Computed values

Formula & Symmetry & Method & Result \\
\hline
Mn$_2$Ni$_2$PdCu & P4/mmm, tetragonal & PET-OMat-S (machine-learned potential) & unit cell volume (6 atoms) 76.74 Å³ \\
Sr$_2$CoH$_6$ & Fm-3m, cubic & DFT-r2SCAN & conventional cell volume (36 atoms) 405.0 Å³; volume per atom 11.25 Å³ \\
HfCl4 & P2/c & vdW-DF-cx & unit cell volume (10 atoms) 269.0 Å³; volume per atom 26.90 Å³ \\
Ba2SeH2 & I4/mmm & DFT-HSE06 & unit cell volume (10 atoms) 241.8 Å³ \\